DFT results

platinum telluride (PtTe) in P4_2/mmc / r²SCAN (remark: without scattering by electrons) / r2SCAN phonon thermal conductivity in the a direction at 300 K from Boltzmann transport theory 20.81 W m⁻¹ K⁻¹ / phonon thermal conductivity along b at 300 K from r²SCAN Boltzmann transport calculations 20.81 W m⁻¹ K⁻¹ / lattice thermal conductivity κL in the c direction at 300 K from the phonon BTE with the r2SCAN functional 15.25 W m⁻¹ K⁻¹ / average LTC at 300 K excluding isotope scattering, from r2SCAN Boltzmann transport calculations 19.20 W m⁻¹ K⁻¹ / phonon thermal conductivity κph in the direction where it is highest, from the Boltzmann equation with r2SCAN at 300 K 20.81 W m⁻¹ K⁻¹
MgZr2In intermetallic in Fmmm / r²SCAN / N(E) within ~0.4 eV of EF 0.842 states/eV per atom / highest zone-center phonon frequency of the computed cell 277.5 1/cm
gold scandium selenide (AuScSe2) in R-3m / Boltzmann equation in the hybrid HSE06 / wave-like tunneling fraction of κL at 300 K from the Boltzmann transport equation with HSE06 1.59 % / highest-to-lowest directional ratio of lattice thermal conductivity κl at 300 K obtained by solving the BTE with HSE06 1.69 / HSE06-BTE phonon thermal conductivity at 300 K, minimised over all directions 4.33 W m⁻¹ K⁻¹ / mean frequency-normalised phonon linewidth at 300 K from HSE06 Boltzmann transport 1.91 % / average lattice thermal conductivity at 300 K (HSE06) 5.33 W m⁻¹ K⁻¹
palladium selenide (Pd7Se4) in P2_12_12 / r²SCAN / middle principal plasma frequency normalised by the highest 0.81 / flat-surface absorptance averaged over the solar spectrum 42 % / luminous transmittance in daylight (10 nm film) 31 % / quasi-static Q_LSPR (−ε1/ε2) at 633 nm 0.27 / R(633 nm) 56 % / polarization contrast in reflectance at 633 nm 6 points
Sc5NS4 in I4/mmm / r²SCAN / imaginary part of the interband dielectric function at 0.5 eV 31 / imaginary part of the interband dielectric function at 0.75 eV 11 / imaginary part of the interband dielectric function at 1 eV 3.7 / imaginary part of the interband dielectric function at 1.25 eV 5.7 / imaginary part of the interband dielectric function at 1.5 eV 6.4 / imaginary part of the interband dielectric function at 2 eV 4.9
silver tantalum vanadium sulfide (Ag2TaV2S6) in P-1 / r²SCAN / E_hull 33 meV atom⁻¹ / crystal binding energy relative to isolated atoms 4.62 eV atom⁻¹ / volumetric mass density 5.25 g cm⁻³ / formation energy E_f calculated with spin–orbit coupling (SOC) -0.909 eV atom⁻¹
Sr2Au3In4Ga in P-4m2 / r²SCAN / C_abs/V of a small sphere in water (400–700 nm) 23 μm²/μm³ / C_abs/V of a small sphere in water (700–1350 nm) 4.8 μm²/μm³
HfTiCuAu intermetallic in P4mm / r²SCAN / Cu–Au nearest-neighbor distance 2.74 Å / Ti–Au nearest-neighbor distance 2.74 Å / Hf–Cu nearest-neighbor distance 2.76 Å
C30H36S4 in P-1 / HSE / calculated smallest direct band-gap energy Eg,dir 2.22 eV / calculated Eg^SOC 2.19 eV
Ba2MgAu3 intermetallic in Fmmm / r²SCAN / imaginary part of the interband dielectric function at 3 eV 4.8 / imaginary part of the interband dielectric function at 5 eV 5.4
Sb3Te3O in P6_3/m / MACE-MPA-0 (machine-learned potential) / B0 36 GPa
Cd5S3Te2 in Cm, Te-site Br, substitution level 1/6 / PET-OMat-S (machine-learned potential) / substitution energy E_sub -0.38 eV
Pd14PtZn intermetallic in P4/mmm / r²SCAN + SOC / orbital contribution to the Pt magnetic moment with spins oriented along the c axis 0.177 μB
MoSi in Cmcm / GGA-PBEsol / average volume per atom 13.9 Å³ per atom
Li2NiSi in F-43m / GGA-PBEsol / B0 92 GPa
IrPd3In4 intermetallic in P4/mmm / MACE-MPA-0 (machine-learned potential) (remark: doubtful: it relaxed to a cell whose proportions differ from the given one's by over 8%) / lowest q = 0 optical phonon frequency ν_opt (minus sign if imaginary) 46.15 1/cm
CoAgSn6 in R-3 / PET-OMat-S (machine-learned potential) / G_VRH 14.83 GPa / VRH Young's modulus 40.43 GPa / elastic tensor component C11 83.34 GPa / elastic tensor component C12 50.60 GPa / elastic tensor component C13 43.40 GPa / elastic tensor component C33 44.62 GPa
Al2SSeTe in Cm / GGA-PBEsol (remark: doubtful) / static relative permittivity 9.5
MnNi4Zn5 in P4/mmm / r²SCAN / g(EF) 0.38 per eV per atom
YFeRuP2 in I-4m2 / r²SCAN / C11 339 GPa / C12 126 GPa / C13 90.9 GPa / C33 210 GPa / C44 108 GPa / C66 148 GPa
LaMg8Sb6 in R-3 / r²SCAN+rVV10 / absolute value of eQV_zz/h at the antimony nucleus 103 MHz / Sb NQR frequency ν_NQR (highest line) 30.7 MHz
Y2La2O4TeSe in Amm2, -2% (001) biaxial strain / r²SCAN / lowest q = 0 optical phonon frequency ν_opt (minus sign if imaginary) 71.02 1/cm / direction-averaged optical dielectric constant 5.948 / static refractive index n(0) averaged over directions 2.439
TiGeO4 in Cmmm, vacancy on the Ti sublattice / r²SCAN with HSE06 band edges / no. of unpaired e⁻ (charge +1) 1 / no. of unpaired e⁻ (charge 0) 0.00 / no. of unpaired e⁻ (charge -4) 0.00
strontium scandium phosphide (SrScP) in P4/nmm / r²SCAN+rVV10 / strontium electric field gradient (Vzz) -4.26 ×10²¹ V/m² / Sr quadrupolar asymmetry parameter ηQ 0.00 / absolute value of eQV_zz/h at the strontium nucleus 31.4 MHz / Sr NQR frequency ν_NQR (highest line) 5.24 MHz / scandium electric field gradient (Vzz) 0.58 ×10²¹ V/m² / Sc quadrupolar asymmetry parameter ηQ 0.00
Ta5Nb5Si6 in Cm / r²SCAN / C46 2.2 GPa
zinc-blende GaAs in F-43m, As-site N adjacent to a Ga antisite on the As site / r²SCAN (remark: at or just beyond a band edge in HSE06) / (2+/1+) charge transition level above the VBM -0.23 eV
AgInO5Se in C2/c, holes / r²SCAN + SOC (remark: The undoped crystal's own electrons and holes change the coefficient by 10 μV/K or more up to 10¹⁹ per cm³ at 900 K, and the second set's often at heavier doping and lower temperature too. Those values, of which some even have their sign reversed, hang on the gap, and on giving electrons and holes the same relaxation time. r2SCAN usually makes a gap too narrow. HSE06 gives these bands a gap of 2.26 eV) / maximum S²σ/τ at 300 K 5.6 ×10¹⁰ W/(m K² s) / maximum S²σ/τ at 600 K 8.3 ×10¹⁰ W/(m K² s) / maximum S²σ/τ at 900 K 9.5 ×10¹⁰ W/(m K² s)
ZrCuNaTe2S in C2/m / r²SCAN / Cu–S nearest-neighbor distance 2.29 Å / Cu–Te nearest-neighbor distance 2.56 Å / Zr–S nearest-neighbor distance 2.63 Å / Zr–Te nearest-neighbor distance 2.89 Å / Na–S nearest-neighbor distance 2.97 Å
yttrium rhodium boride (YRh2B) in Cmcm / r²SCAN / unscreened plasma energy of the conduction electrons 3.00 eV / lowest principal unscreened plasma frequency 2.87 eV / lowest plasmon energy ħω_pl 9.66 eV / total solar absorptance of an opaque surface 43 % / visible light transmittance of a 10 nm film 22 % / width of the hyperbolic frequency range 0.00 eV
V2O4H in Pm / r²SCAN+U shifted to the HSE06 gap / zero-frequency electronic refractive index 2.62 / ε_inf 6.84 / real part of the complex refractive index at 589 nm 3.63 / long-wavelength birefringence 0.130 / 589 nm birefringence 0.576 / photon energy at which the direct absorption coefficient reaches 1 μm⁻¹ 1.89 eV
Li2C5O5·2H2O in C2/c / r²SCAN and r²SCAN+rVV10 / maximum polar LO phonon wavenumber 3568 1/cm
(001) SnZn2GeP4 surface in I-4, a half-occupied layer of P termination above ZnSn, from the bulk band edges / r²SCAN / surface ionization energy 5.41 eV